Formula; Space group; Theory; Result
La₄PdSe₃; P2/c, monoclinic; r²SCAN+rVV10; "average Bader charge of La 1.55 e; average Bader charge of Pd -1.76 e; average Bader charge of Se -1.48 e"
CuZnIrO₄; Imma, orthorhombic; r²SCAN+U; "average Bader charge of Cu 1.19 e; average Bader charge of Zn 1.34 e; average Bader charge of Ir 1.76 e; average Bader charge of O -1.07 e"
TiNb₃Cr₈; P3m1, trigonal; r²SCAN; "average Bader charge of Ti 1.33 e; average Bader charge of Nb 0.75 e; average Bader charge of Cr -0.45 e"
PbCd₂HfO₆; R3, rhombohedral; r²SCAN; "average Bader charge of Pb 2.17 e; average Bader charge of Cd 1.31 e; average Bader charge of Hf 2.72 e; average Bader charge of O -1.25 e"
Pd₂CuZn₆; P6/mmm, hexagonal; r²SCAN; "average Bader charge of Pd -0.50 e; average Bader charge of Cu -0.11 e; average Bader charge of Zn 0.18 e"
YS₂; Pnma, orthorhombic; r²SCAN; "average Bader charge of Y 2.03 e; average Bader charge of S -1.01 e"
OsOF₄; P2₁/c, monoclinic; r²SCAN+rVV10; "average Bader charge of Os 2.79 e; average Bader charge of O -0.51 e; average Bader charge of F -0.57 e"
C₁₄H₁₄O₂S; Pc, monoclinic; r²SCAN+rVV10; "average Bader charge of C -0.05 e; average Bader charge of H 0.07 e; average Bader charge of O -1.38 e; average Bader charge of S 2.58 e"
Ta₅RuRh₄; P4/mmm, tetragonal; r²SCAN; "average Bader charge of Ta 1.11 e; average Bader charge of Ru -1.13 e; average Bader charge of Rh -1.10 e"
C₆H₈ClNO; P2₁/c, monoclinic; r²SCAN+rVV10; "average Bader charge of C 0.12 e; average Bader charge of H 0.30 e; average Bader charge of O -1.21 e; average Bader charge of N -1.17 e; average Bader charge of Cl -0.77 e"
YSc₂IO₈; Cmmm, orthorhombic; r²SCAN; "average Bader charge of Y 2.29 e; average Bader charge of Sc 2.13 e; average Bader charge of I 3.72 e; average Bader charge of O -1.28 e"
SrSiN₂; C2/c, monoclinic; r²SCAN; "average Bader charge of Sr 1.50 e; average Bader charge of Si 3.12 e; average Bader charge of N -2.31 e"
Sr₂MgPt₄Al₃; P-4m2, tetragonal; r²SCAN; "average Bader charge of Sr 1.42 e; average Bader charge of Mg 1.54 e; average Bader charge of Pt -2.42 e; average Bader charge of Al 1.77 e"
LaNi₄Zn; Cmmm, orthorhombic; r²SCAN; "average Bader charge of La 1.41 e; average Bader charge of Ni -0.35 e; average Bader charge of Zn 0.00 e"
Y₄Rh₃Bi₈; P-4m2, tetragonal; r²SCAN+rVV10; "average Bader charge of Y 1.67 e; average Bader charge of Rh -0.93 e; average Bader charge of Bi -0.49 e"
Sc₂Pd₆B; P4/mmm, tetragonal; r²SCAN; "average Bader charge of Sc 1.70 e; average Bader charge of Pd -0.59 e; average Bader charge of B 0.16 e"